Compound; Space group; Theory; Remark; Result; measured
orthorhombic zirconium(IV) nitride; -; r2SCAN; -; "energy above hull 0.0 meV/atom; cohesive energy 6.98 eV/atom; density 6.30 g/cm³"; Zr3N4 (cubic (c-Zr3N4), I-43d): density 7.15 g/cm³
ordered Tl2Ge0.5Si0.5S3; P1, triclinic; r²SCAN+rVV10; -; "energy above hull 1 meV/atom; cohesive energy 3.66 eV/atom; density 5.89 g/cm³; formation energy with spin-orbit coupling -0.543 eV/atom"; -
Rb2VI4Cl2; C2/m, monoclinic; r²SCAN+U+rVV10; -; "energy above hull 82 meV/atom; density 4.21 g/cm³; formation energy with spin-orbit coupling -1.240 eV/atom"; -
ordered Mg0.5Cd0.5Te; I-42d, tetragonal; r²SCAN+rVV10; -; "energy above hull 3 meV/atom; cohesive energy 2.81 eV/atom; density 4.79 g/cm³; formation energy with spin-orbit coupling -0.762 eV/atom"; -
ScGaMoO6; P42nm, tetragonal; r2SCAN; -; "energy above hull 87 meV/atom; cohesive energy 5.81 eV/atom; density 5.14 g/cm³"; -
RbTl2Zn2F7; I4/mmm, tetragonal; r2SCAN; -; "energy above hull 0.0 meV/atom; cohesive energy 3.64 eV/atom; density 6.74 g/cm³; formation energy with spin-orbit coupling -2.437 eV/atom"; -
Cd(NH3)2Br2; C2/m, monoclinic; r²SCAN+rVV10; -; "energy above hull 0.0 meV/atom; cohesive energy 3.17 eV/atom; density 3.48 g/cm³"; -
PmRhH6; R-3m, rhombohedral; r2SCAN; 4f levels left out; "energy above hull 0.0 meV/atom; density 6.06 g/cm³"; -
AuIn2S3Cl; R-3m, rhombohedral; r2SCAN; -; "energy above hull 48 meV/atom; cohesive energy 3.33 eV/atom; density 5.69 g/cm³; formation energy with spin-orbit coupling -0.703 eV/atom"; -
Ba4SrPu3O12; C2/m, monoclinic; r²SCAN+U; -; "energy above hull 3 meV/atom; density 7.62 g/cm³"; -
Zr(IO3)4; P4/n, tetragonal; r²SCAN+rVV10; -; "energy above hull 0.0 meV/atom; cohesive energy 3.66 eV/atom; density 5.09 g/cm³; formation energy with spin-orbit coupling -0.936 eV/atom"; density 5 g/cm³ (tetragonal, single crystal, 298 K)
SrTaF7; P21/m; r2SCAN; -; "energy above hull 0.0 meV/atom; cohesive energy 5.60 eV/atom; density 5.66 g/cm³; formation energy with spin-orbit coupling -3.826 eV/atom"; -
NaCaMnBr5; C2/c; r²SCAN+U+rVV10; -; "energy above hull 75 meV/atom; density 3.36 g/cm³"; -
CaYCuTeS2; Cmcm, orthorhombic; r2SCAN; -; "energy above hull 65 meV/atom; cohesive energy 4.73 eV/atom; density 4.34 g/cm³; formation energy with spin-orbit coupling -1.685 eV/atom"; -
Rb4YNp3O12; I4/mmm, tetragonal; r²SCAN+U; -; "energy above hull 15 meV/atom; density 6.94 g/cm³"; -
Rb2AgCdF6; I4/mmm, tetragonal; r2SCAN; -; "energy above hull 26 meV/atom; cohesive energy 3.43 eV/atom; density 4.88 g/cm³"; -